GFN1-xTB (tight binding) predicts that SnSi3C2Ge2 (space group Pm, #6) (remark: doubtful: it relaxed to a cell whose proportions differ from the given one's by over 8%) has a cell volume of 127.5 Å³ and a number of formula units Z of 1.
r²SCAN predicts that LaFeSnH (space group P4/nmm, #129) has a cell volume of 152.9 Å³ and a number of atoms in the cell of 8.
DFT-LDA predicts that MoS2 (space group P63mc) has a cell volume of 97.99 Å³ and a number of atoms in the cell of 6.
GGA-PBEsol predicts that CsCl-type cobalt aluminide has a cell volume of 22.49 Å³ and a number of formula units Z of 1.
CHGNet 0.3.0 (machine-learned potential) predicts that L12 FePt3 (space group Pm-3m) (remark: not the ground state) has a cell volume of 58.99 Å³ and a number of atoms in the cell of 4.
r2SCAN+rVV10 gives C12H24MnN6O2S4 (space group P21/c, #14) a cell volume of 1008 Å³, a number of formula units Z of 2 and a volume per atom of 10.29 Å³.
GGA-PBE gives cobalt monogermanide (space group P-62m, #189) a cell volume of 83.76 Å³ and a number of atoms in the cell of 6.
r²SCAN predicts that LaScF6 (space group Fm-3m) has a cell volume of 660.8 Å³ and a number of formula units Z of 4.
PET-MAD-S 1.6 (machine-learned potential) gives YScTa2Ga4As4 (space group C222, #21) a cell volume of 424.9 Å³, a number of atoms in the cell of 24 and a volume per atom of 17.71 Å³.
r2SCAN+rVV10 predicts that MgAlON (space group R3m, #160) has a cell volume (hexagonal axes) of 132.2 Å³, a number of formula units Z of 3 and a volume per atom of 11.02 Å³.
r²SCAN gives La28Pd11Pt (space group Cm, #8) a cell volume (Z = 2) of 2466 Å³.
r²SCAN gives AcCu2Al5 (space group Immm) a cell volume (Z = 2) of 290.9 Å³.
GGA-PBEsol gives rutile manganese(II) fluoride a cell volume of 77.14 Å³, a number of atoms in the cell of 6 and a volume per atom of 12.86 Å³.
PBE+D3 gives CdSe (space group P63/mmc) a cell volume of 92.37 Å³ and a number of atoms in the cell of 4.
GGA-PBEsol gives CaCl2-type calcium bromide a cell volume of 191.7 Å³ and a number of formula units Z of 2.
EAM (force field) gives AlW2Mo3 (space group Pm) a cell volume (Z = 1) of 97.19 Å³ and a volume per atom of 16.20 Å³.
GGA-PBEsol gives GaAl3As2Sb2 (space group P3m1) a cell volume of 208.0 Å³ and a number of formula units Z of 1.
rVV10 gives C8H8O2S2 (space group P-1, #2) a cell volume (Z = 1) of 203.4 Å³.
GGA-PBE gives MgFeSn2H6 (space group Amm2) a cell volume of 237.1 Å³ and a number of atoms in the cell of 20.
r²SCAN gives chalcopyrite CuInS2 (space group I-42d) a cell volume (Z = 4) of 339.4 Å³.
GGA-PBEsol gives sodium disilicate (space group Ccc2, #37) a cell volume of 498.6 Å³ and a number of atoms in the cell of 36.
SevenNet-l3i5 (machine-learned potential) gives BaCoAuP (space group P4/nmm, #129) a cell volume (Z = 2) of 174.2 Å³.
r2SCAN+rVV10 gives Zr2N2Se (space group P63/mmc) a cell volume (10 atoms) of 152.0 Å³.
GGA-PBE gives AgCd2CCl (space group P4/mmm) a cell volume of 94.37 Å³ and a number of formula units Z of 1.
r2SCAN+rVV10 predicts that WRh3As5 (space group P-4c2, #116) has a cell volume (Z = 4) of 601.9 Å³ and a volume per atom of 16.72 Å³.
r²SCAN predicts that TiMoIr6 (space group P-6m2) has a cell volume (8 atoms) of 114.6 Å³ and a volume per atom of 14.32 Å³.
r²SCAN predicts that Pd2Pb2Ge (space group Cmc21) has a cell volume of 431.8 Å³ and a number of formula units Z of 4.
GGA-PBEsol gives PdPt3Ge2Si2 (space group Pm) a cell volume of 123.7 Å³ and a number of atoms in the cell of 8.
PBE+D3(BJ) predicts that ZnSnN2 (space group P-6m2) has a cell volume (4 atoms) of 59.53 Å³ and a volume per atom of 14.88 Å³.
PBE+U predicts that CdVO3 (space group Pnma, #62) has a cell volume of 284.6 Å³ and a number of atoms in the cell of 20.
r²SCAN gives ScInN2 (space group Pmn21, #31) a cell volume of 119.9 Å³, a number of formula units Z of 2 and a volume per atom of 14.99 Å³.
SevenNet-0 (machine-learned potential) gives MnCo2Pt5 (space group Cmmm) a cell volume of 231.4 Å³ and a number of formula units Z of 2.